Ta2NiAl3 [P63/mmc], at 20 GPa | SOGGA | calculated bandgap energy: 0.00 eV